Computed values

Calculations on orthorhombic MgNSr in Cmcm with r²SCAN+rVV10 yield a formation energy of -0.75 eV per atom.

With r2SCAN, we obtain for rhombohedral Pb₇S₂SeTe₄ in R3m a formation energy of -0.57 eV per atom.